Simulation summary

Crystal, Symmetry, System, Method, Surface energy per unit area [J m⁻²]
Sc2MoC3, P-3m1, (01-11) surface, r²SCAN, 0.67
Al3PdSc3Si2, "P-62m, No. 189", "(10-10) face, 5.7 Å film", PET-OMAD-S (machine-learned potential), 1.58
Ti10Ge5N18, "Cm, No. 8", (001) face, r²SCAN, 0.04
Ta3TiO6, "R-3, No. 148", (3-1-21) face, r²SCAN+rVV10, 1.44
SnTe5, P-3m1, (01-11) surface, r²SCAN+rVV10, 0.34
SrTl2Sb4Si4O20, "P-31m, No. 162", (11-27) face, r²SCAN+rVV10, 1.26
V3Si, P42/n, (310) surface, r²SCAN, 2.52
NiNb3, "Pm-3n, No. 223", "(100) face, no spin", r²SCAN, 2.57
Ag2Th2N2TeSe, P4mm, (110) surface, r²SCAN, 1.17
AlRu6Ti5, "Immm, No. 71", (101) face, r²SCAN, 2.95
GaBe2CuS4, "I-42m, No. 121", (102) face, r²SCAN, 0.62
CsIF, I4/mmm, "(110) surface, 12.3 Å film", HSE, 0.05